- Te₀.₈₈Ga₀.₁₂ glass: r2SCAN+rVV10 (remark: a learned potential made the glass) vibrational entropy (300 K) 5.98 k_B per atom, ZPVE 17.8 meV per atom
- amorphous Al69Si26B5 oxide: r2SCAN+rVV10 (remark: a learned potential made the glass) vibrational entropy (300 K) 1.60 k_B per atom, ZPVE 97.1 meV per atom
- aluminum silicon oxynitride glass (Si/(Al+Si) = 0.37, N/(N+O) = 0.11): r2SCAN+rVV10 (remark: a learned potential made the glass) vibrational entropy (300 K) 1.56 k_B per atom, ZPVE 97.2 meV per atom
- amorphous Si79P15Al6 oxide: r2SCAN+rVV10 (remark: a learned potential made the glass; the cells have voids) vibrational entropy (300 K) 1.68 k_B per atom, ZPVE 105 meV per atom
- amorphous Si21Te49Se30: r2SCAN+rVV10 (remark: a learned potential made the glass) vibrational entropy (300 K) 5.11 k_B per atom, ZPVE 29.2 meV per atom
- Se₀.₆₇Sb₀.₃₃ glass: r2SCAN+rVV10 vibrational entropy (300 K) 5.42 k_B per atom, ZPVE 21.8 meV per atom
- Fe₀.₅₆B₀.₂₇Ge₀.₁₁C₀.₀₆ glass: r²SCAN (remark: a learned potential made the glass) vibrational entropy (300 K) 2.84 k_B per atom, ZPVE 55.6 meV per atom
- Zr₀.₇₈Si₀.₂₂ glass: r²SCAN (remark: a learned potential made the glass) vibrational entropy (300 K) 4.11 k_B per atom, ZPVE 31.6 meV per atom